Calculated properties

formula	space group	theory	remark	result
CaF2(110) (fluorite type) covered by Ti(0001)	-	r2SCAN+rVV10	this method failed a lab check: a work of adhesion's change between two substrates	work of separation 0.94 J m-2; work of adhesion (limited to the metal's work of cohesion) 0.94 J m-2; angle of contact 128 °
Li4Ca3Ge2N6	C2/m	r²SCAN	-	atomic volume 12 A^3/atom